Calculated properties

trigonal Sc3Zr4Tc16Zn (space group P3m1); PBEsol; E_f -0.24 eV atom⁻¹
TlCu2InCl6 (space group R-3); PBEsol; E_f -0.83 eV atom⁻¹
GdAgGe (space group P-62m); r2SCAN+D4; E_f -0.68 eV atom⁻¹
hexagonal KCuTe (space group P63/mmc); r²SCAN; E_f -0.71 eV atom⁻¹
tetragonal ordered MgTe0.5Se0.5 (space group I-42d); r2SCAN+rVV10; E_f -1.23 eV atom⁻¹
tetragonal CaScSb (space group P4/nmm); rMS-RPBEl (remark: doubtful: it includes the strain energy of another functional's geometry); E_f -0.80 eV atom⁻¹
monoclinic Rb2Hf6O13 (space group C2/m); r²SCAN; E_f -3.49 eV atom⁻¹
tetragonal Al2At3 (space group I41/amd); PBEsol (remark: doubtful); E_f -0.01 eV atom⁻¹